| Compound | Space group | Method | Cell volume V (Z = 4) [Å³] |
|---|---|---|---|
| Ti5ZnBi2 | I4/mcm | r²SCAN | 594.6 |